First-principles data

| formula | symmetry | method | shear modulus G [GPa] | modulus of elasticity [GPa] | Poisson's ratio | crystal density [g/cc] | modulus of hydrostatic compression [GPa] | Ranganathan–Ostoja-Starzewski anisotropy index | experiment |
|---|---|---|---|---|---|---|---|---|---|
| orthorhombic Er2Se4Sr | Pnma, orthorhombic | r2SCAN+rVV10 | 31.7 | 80.8 | 0.28 | 6.53 | 59.6 | 0.17 | density = 6.44 g/cm³ (CaFe2O4 type, X-ray density) |
| FeIn2SnO6 | P1 | r2SCAN+U | 60.3 | 162 | 0.34 | 6.80 | 166 | 0.21 | - |